First-principles data

ordered NbSe1.75S0.25 [R3m, no. 160]
functional: LDA
remark: doubtful: it includes the strain energy of another functional's geometry
energy of mixing from NbSe2 and NbS2 in the R3m structure: -0.925 meV/atom